Computed values

Formula	Space group	Theory	Result
VFe5Si2	R-3m	r2SCAN	volume of the unit cell (hexagonal axes, Z = 3) 260.2 Å³
SnF2	Fm-3m	PET-OMat-S (machine-learned potential)	volume of the unit cell 204.8 Å³; number of formula units Z 4
PtY₂Si₃	Imm2, #44	r2SCAN	volume of the unit cell (Z = 2) 233.5 Å³; volume per atom 19.46 Å³
AlCu₂Ti	P4/mmm, #123	PBEsol	volume of the unit cell 53.43 Å³; number of atoms in the cell 4
GeSiN₂O	Cc, #9	PBE	volume of the unit cell (Z = 4) 263.7 Å³; volume per atom 13.18 Å³
Zn₆S₅Te	P3m1, #156	AM05	volume of the unit cell 247.2 Å³; number of formula units Z 1
Mn₂₃RaF₄₈	P1, #1	r2SCAN+U	volume of the unit cell 952.6 Å³; number of formula units Z 1
perovskite NbCaO₃	-	r2SCAN	volume of the unit cell (Z = 4) 244.6 Å³